{"formula": "AgAlTe2", "sg": "I-42d", "case": "temperature: 600, bands: hse06, carriers: holes, doping: 19", "xc": "perturbation theory (r2SCAN)", "optical dielectric constant (AMSET input)": 7.6}
{"formula": "AgCaAs", "sg": "P2_1/m, No. 11", "xc": "r²SCAN", "Ag 4d PDOS per atom integrated over occupied states": 9.9, "band center ε_4d − E_F of occupied Ag states [eV]": -5.22, "As 4s PDOS per atom integrated over occupied states": 1.8, "band center ε_4s − E_F of occupied As states [eV]": -11.25, "As 4p PDOS per atom integrated over occupied states": 4.7, "band center ε_4p − E_F of occupied As states [eV]": -2.89}
{"formula": "NbGdSrBaO6", "sg": "P-1, No. 2", "xc": "r²SCAN", "mean Bader atomic volume of barium [Å3]": 22.4, "mean Bader atomic volume of strontium [Å3]": 17.4, "mean Bader atomic volume of gadolinium [Å3]": 14.0, "mean Bader atomic volume of niobium [Å3]": 8.9, "mean Bader atomic volume of oxygen [Å3]": 14.4}
{"formula": "Ni3Sb", "sg": "Pm-3m, No. 221", "xc": "GW (G0W0@PBEsol)", "computed E_gap [eV]": 0.00}